Simulation summary

## RbAsS2 in Cc, #9, biaxial ε_∥ = -1%, (010) plane
HSE06 hybrid DFT results
calculated smallest direct gap: 2.848 eV